DFT results

compound	space group	method	result
MgVF5	C2/c	r²SCAN+U	unit-cell volume 343.8 Å³; number of formula units Z 4
ZrNb2Ti3Ge2Si	Amm2	PET-MAD-S 1.6 (machine-learned potential)	unit cell volume (Z = 2) 302.2 Å³